WHfVO6 [P312, #149] by r2SCAN meta-GGA (remark: not the ground state) => cell volume V (Z = 1) 99.52 Å³